Simulation summary

With r²SCAN, we obtain for tetragonal HfIrPt<sub>2</sub> (space group P4/mmm) a total magnetic moment per formula unit of 0.00 μB. With LDA, we obtain for tetragonal PuSi<sub>3</sub> (space group P4/mmm) a total spin moment of 0.00 μB per formula unit. Calculations on tetragonal ScMo<sub>3</sub> (space group P4/nmm) with r²SCAN yield a total spin moment per formula unit of 0.00 μB. Calculations on cubic Cs<sub>2</sub>Ni<sub>2</sub>(SeO<sub>4</sub>)<sub>3</sub> (space group P2<sub>1</sub>3) with r2SCAN+U yield a net magnetic moment of 0.00 μB per formula unit.